Crystal	Symmetry	Method	Result
O2 Sn1 Zn1	P4/nmm	LDA	unit-cell volume (Z = 2) 108.3 Å³
RbAuSe	Cmcm	HSE06	unit cell volume (12 atoms) 414.4 Å³
Ca2 P1	I41/amd	MACE-MPA-0 (machine-learned potential)	unit cell volume (12 atoms) 412.5 Å³; volume per atom 34.37 Å³
O6 Ra2 U1 Zr1	Fm-3m	r2SCAN+U	cell volume V 666.8 Å³; number of formula units Z 4; volume per atom 16.67 Å³
Li1 S1 Sb1	P21/m	r²SCAN	conventional cell volume (6 atoms) 140.5 Å³
Co1 O2 Pt1	R-3m	PBEsol	unit-cell volume (hexagonal axes, 12 atoms) 121.1 Å³
Ti3GeC2 MAX phase	-	PBE0	cell volume (12 atoms) 144.8 Å³
Cd2 Mg1 Te3	P3m1	r²SCAN	cell volume V (Z = 1) 208.5 Å³